Formula	Space group	Case	Theory	Result
ordered In$_{0.75}$Ga$_{0.25}$P	Amm2	-	PET-MAD-S 1.6+D3(BJ) (machine-learned potential)	κ$_{l}$,avg (300 K) 39.91 W/(m K); average κ$_{L}$ at 300 K (isotopically pure) 40.44 W/(m K)
TiGeO$_{4}$	Cmmm	-	r2SCAN	κ$_{l}$,avg (300 K) 23.42 W/(m K); average κ$_{L}$ at 300 K (isotopically pure) 23.87 W/(m K)
ordered GaSb$_{0.875}$P$_{0.125}$	F-43m	-	PET-OMAD-S+D3(BJ) (machine-learned potential)	κ$_{l}$,avg (300 K) 15.29 W/(m K); average κ$_{L}$ at 300 K (isotopically pure) 15.51 W/(m K)
Mg$_{5}$ZnO$_{6}$	P-6m2	under biaxial strain of +1% in the (11-20) plane	r2SCAN	κ$_{l}$,avg (300 K) 28.89 W/(m K); κ$_{L}$ perpendicular to c at 300 K 28.57 W/(m K); c-axis lattice thermal conductivity at 300 K 29.54 W/(m K); average κ$_{L}$ at 300 K (isotopically pure) 30.07 W/(m K)
ordered Mg$_{0.8}$Zn$_{0.2}$O	R-3m	under an applied pressure of 3 GPa	PET-MAD-S 1.6 (machine-learned potential)	κ$_{l}$,avg (300 K) 15.96 W/(m K); κ$_{L}$ perpendicular to c at 300 K 19.25 W/(m K); c-axis lattice thermal conductivity at 300 K 9.376 W/(m K); average κ$_{L}$ at 300 K (isotopically pure) 16.99 W/(m K)
AlSiCN	P3m1	-3% biaxial strain in the (11-20) plane	PET-OMAD-S+D3(BJ) (machine-learned potential)	κ$_{l}$,avg (300 K) 347.1 W/(m K); κ$_{L}$ perpendicular to c at 300 K 386.3 W/(m K); c-axis lattice thermal conductivity at 300 K 268.8 W/(m K); average κ$_{L}$ at 300 K (isotopically pure) 361.1 W/(m K)
GaAl2N3	Imm2	-2% biaxial strain in the (001) plane	PET-MAD-S 1.6+D3(BJ) (machine-learned potential)	κ$_{l}$,avg (300 K) 126.5 W/(m K); average κ$_{L}$ at 300 K (isotopically pure) 133.8 W/(m K)
Cd$_{2}$ZnS$_{3}$	Imm2	-	PET-OMAD-S (machine-learned potential)	κ$_{l}$,avg (300 K) 11.74 W/(m K); average κ$_{L}$ at 300 K (isotopically pure) 12.37 W/(m K)
Ga$_{4}$NPAs$_{2}$	P-4m2	-	PET-OMAD-S (machine-learned potential)	κ$_{l}$,avg (300 K) 14.75 W/(m K); κ$_{L}$ perpendicular to c at 300 K 15.74 W/(m K); c-axis lattice thermal conductivity at 300 K 12.78 W/(m K); average κ$_{L}$ at 300 K (isotopically pure) 14.95 W/(m K)